compound	space group	case	functional	DMFT persistent local moment [Bohr magnetons]	largest DMFT instantaneous on-site magnetic moment (z component) [Bohr magnetons]
SrCaCu(PO4)2	Cm	double counting: following, bands: pbesol, kelvin: 600	PBEsol+DMFT at 600 K, paramagnetic	0.86	0.94